Computed values

We ran r²SCAN+rVV10 on Sr₂AgAuAs₂ (space group No. 187) and found that its permittivity at 633 nm (ε1) is 15 and its permittivity at 633 nm (ε2) is 5.1.